compound; symmetry; functional; remark; result
YNi2GeSb; I4mm; r2SCAN meta-GGA; -; "volume of the conventional unit cell 176.3 Å³; number of formula units Z 2; volume per atom 17.63 Å³"
Ga2Al3As5; I-4m2; r2SCAN meta-GGA; -; "volume of the unit cell 456.7 Å³; number of atoms in the cell 20"
InGa2B2As5; R3m; r2SCAN meta-GGA; -; unit cell volume (hexagonal axes, 30 atoms) 604.2 Å³
VWP2; Pmc2_1; GGA-PBEsol; -; "volume of the unit cell 108.7 Å³; number of atoms in the cell 8"
Co2NiSi; F-43m; r2SCAN meta-GGA; -; "unit cell volume 172.3 Å³; number of formula units Z 4"
CoAl6Ge2; P-62c; MACE-MPA-0 (machine-learned potential); -; "cell volume 290.6 Å³; number of atoms in the cell 18"
TiV2; P-3m1; r²SCAN+rVV10; -; cell volume (Z = 1) 44.82 Å³
ZrTaSi4; P2; GGA-PBEsol; -; "unit cell volume 273.7 Å³; number of atoms in the cell 18"
LiCuHgSiS4; I-4; GGA-PBEsol; -; "cell volume 310.6 Å³; number of atoms in the cell 16"
Mg2ZnS2Te; Cmc21; GGA-PBEsol; -; "cell volume V 584.2 Å³; number of atoms in the cell 24"
Ag2SnSTe2; P3m1; optB88-vdW; -; "unit-cell volume (Z = 1) 148.6 Å³; volume per atom 24.76 Å³"
β-PdCu; -; r2SCAN meta-GGA; -; "cell volume (Z = 1) 26.46 Å³; volume per atom 13.23 Å³"
Sb4SSeTe4; Cm; PET-MAD-S 1.6+D3(BJ) (machine-learned potential); -; "unit-cell volume 603.5 Å³; number of formula units Z 2"
Rb3MnO4; I-42m; HSE06 hybrid DFT; -; "conventional cell volume 338.3 Å³; number of formula units Z 2"
CaPdAl2Ge; I4mm; SevenNet-0 (machine-learned potential); -; "unit cell volume (Z = 2) 195.0 Å³; volume per atom 19.50 Å³"
Co5Al2; R-3m; r2SCAN meta-GGA; doubtful; "cell volume (hexagonal axes) 241.8 Å³; number of formula units Z 3"